Simulation summary

Calculations on monoclinic La2Be2O5 [C2/c, No. 15] with r2SCAN, harmonic, at constant volume yield a harmonic heat capacity at 298 K by r2SCAN of 160.2 J/(mol K). Calculations on amorphous In66Zn34 oxide with r2SCAN+rVV10 (remark: a learned potential made the glass) yield a vibrational entropy at 300 K of 2.79 k_B per atom and a zero-point energy of 58.6 meV/atom. Calculations on orthorhombic CsZnAmTe3 [Cmcm, No. 63] with r2SCAN+rVV10 yield an energy above hull of 2 meV/atom, a cohesive energy of 3.26 eV/atom, a states at Fermi level of 0.41 per eV per atom, an unenhanced Sommerfeld coefficient of 5.76 mJ/(mol K²), a density of 6.23 g/cm³ and a formation energy with spin-orbit coupling of -1.166 eV/atom. With r2SCAN+U, we obtain for orthorhombic CuPdO2 [Pmmm, No. 47] an energy above hull of 60 meV/atom, a states at Fermi level of 0.14 per eV per atom, an unenhanced Sommerfeld coefficient of 1.28 mJ/(mol K²) and a density of 7.16 g/cm³. Calculations on orthorhombic Sc6Ru5Ge [Immm, No. 71] with r2SCAN yield an energy above hull of 0.0 meV/atom, a cohesive energy of 5.62 eV/atom, a states at Fermi level of 0.32 per eV per atom, an unenhanced Sommerfeld coefficient of 9.0 mJ/(mol K²) and a density of 7.06 g/cm³. With PBEsol+DMFT, we obtain for cubic MoGa6 [Fm-3m, No. 225] an electronic heat capacity coefficient γ of 16.590 mJ/(mol K²). Calculations on monoclinic CuGaAl2O5 [P21/m, No. 11] with PET-MAD, harmonic, on a structure that the potential relaxed and DFT didn't yield a ratio of the lowest phonon gap's upper edge to its lower (1 if there is no gap) by a learned potential of 1, a zero-point energy by a learned potential of 79.6 meV per atom and a vibrational entropy at 298 K by a learned potential of 136.8 J/(mol K). Calculations on monoclinic Cu2Al2TeS3 [C2, No. 5] with r2SCAN yield a vibrational entropy (50 K) of 26.4 J/(mol K), a vibrational entropy (100 K) of 78.4 J/(mol K), a vibrational entropy (200 K) of 168.8 J/(mol K), a vibrational entropy (298 K) of 236.0 J/(mol K), a vibrational entropy (600 K) of 367.2 J/(mol K) and a vibrational entropy (1000 K) of 467.2 J/(mol K). With r2SCAN, we obtain for tetragonal BaCoPdSb2 [P4/nmm, No. 129] an energy above hull of 124 meV/atom, a cohesive energy of 3.79 eV/atom, a states at Fermi level of 0.44 per eV per atom, an unenhanced Sommerfeld coefficient of 5.15 mJ/(mol K²), a density of 7.53 g/cm³ and a formation energy with spin-orbit coupling of -0.598 eV/atom. With r2SCAN+U, we obtain for BiNi2FeO6 [R3] an isochoric heat capacity (50 K) of 22 J/(mol K), an isochoric heat capacity (100 K) of 73 J/(mol K), an isochoric heat capacity (200 K) of 155 J/(mol K), an isochoric heat capacity (298 K) of 196 J/(mol K), an isochoric heat capacity (600 K) of 234 J/(mol K) and an isochoric heat capacity (1000 K) of 244 J/(mol K). With PBEsol+DMFT, we obtain for CoNi3GeSi3 [R3] an electronic heat capacity coefficient γ of 7.216 mJ/(mol K²). Calculations on L12 Cu3Al with PET-OMAD-S (machine-learned potential) yield a lowest optical phonon at the zone centre (negative if imaginary) of 160.0 cm⁻¹, a mean linear thermal expansion coefficient at 300 K of 21.72 10⁻⁶/K, a mean Grüneisen parameter at 300 K of 2.754, a heat capacity at constant pressure at 300 K of 98.12 J/(mol K) and an entropy at 298.15 K of 124.56 J/(mol K). In the lab, Cu3Al (phase not stated) shows a heat capacity of 97.24 J/(mol K) (290 to 373 K, mean over 17-100 C). With r2SCAN, we obtain for tetragonal SrMgAu2Al [I-4m2, No. 119] an energy above hull of 7 meV/atom, a cohesive energy of 3.46 eV/atom, a states at Fermi level of 0.52 per eV per atom, an unenhanced Sommerfeld coefficient of 6.10 mJ/(mol K²), a density of 7.88 g/cm³ and a formation energy with spin-orbit coupling of -0.697 eV/atom. Calculations on monazite-type SrSeO4 with r2SCAN yield a vibrational entropy (50 K) of 13.2 J/(mol K), a vibrational entropy (100 K) of 43.8 J/(mol K), a vibrational entropy (200 K) of 97.2 J/(mol K), a vibrational entropy (298 K) of 138.0 J/(mol K), a vibrational entropy (600 K) of 225.6 J/(mol K) and a vibrational entropy (1000 K) of 297.6 J/(mol K). Calculations on trigonal La2GdO3 [P-3m1, No. 164] with r2SCAN, harmonic yield a vibrational entropy at 298 K by r2SCAN of 171.6 J/(mol K), a highest phonon at Γ without the LO shift by r2SCAN of 363 cm⁻¹, a most imaginary phonon (negative, or 0 if there is none) by r2SCAN of 0 cm⁻¹, a lowest optical phonon at Γ (negative if imaginary) by r2SCAN of 93 cm⁻¹, a mean phonon frequency by r2SCAN of 220 cm⁻¹ and a zero-point energy by r2SCAN of 41.0 meV per atom. Calculations on trigonal K3Ag2PdCl9 [P-3m1, No. 164] with r2SCAN+rVV10 yield an energy above hull of 6 meV/atom, a cohesive energy of 3.05 eV/atom, a states at Fermi level of 0.16 per eV per atom, an unenhanced Sommerfeld coefficient of 5.9 mJ/(mol K²) and a density of 3.37 g/cm³.